With RPA+ on r2SCAN's orbitals, we obtain for one cation vacancy plus one anion vacancy in CsCl-type caesium iodide (remark: not checked against measurements) a formation energy at infinite separation (fully ionized defects) of 1.44 eV.